Computed values

PBE+D3(BJ) predicts that ZrTiSe3Te (space group Pm) has a conventional cell volume of 141.4 Å³, a number of formula units Z of 1 and a volume per atom of 23.57 Å³.

PBE predicts that Al6As5P (space group P31m) has a conventional cell volume (12 atoms) of 276.3 Å³.

TM predicts that Al5Sn3 (space group P4/mmm) has a conventional cell volume (8 atoms) of 158.1 Å³.

r2SCAN gives ZnBe3Te4 (space group R3m) a conventional cell volume (hexagonal axes, 24 atoms) of 578.6 Å³ and a volume per atom of 24.11 Å³.

r2SCAN predicts that SbO2F (space group Pnna) has a conventional cell volume (16 atoms) of 225.0 Å³.

r2SCAN gives LaCuBiSb (space group P4/nmm) a conventional cell volume (8 atoms) of 208.5 Å³.

LDA gives SrCaHf2O6 (space group P4/mmm) a conventional cell volume of 132.6 Å³ and a number of formula units Z of 1.

SevenNet-l3i5 (machine-learned potential) gives La2PtRhP2 (space group P-6m2) a conventional cell volume of 126.7 Å³, a number of formula units Z of 1 and a volume per atom of 21.11 Å³.